DFT results

Ag₃CdCl₈ (C2/m, #12) was studied in r2SCAN+rVV10, where its layer spacing in the crystal equals 5.66 Å and its shortest contact between layers equals 3.43 Å.
MoNCl₃ (P1̄, #2) was studied in r2SCAN+rVV10, where its layer spacing in the crystal equals 6.71 Å and its shortest contact between layers equals 3.30 Å.
YC (C2/m, #12) was studied in r2SCAN+rVV10, where its layer spacing in the crystal equals 6.06 Å and its shortest contact between layers equals 3.85 Å.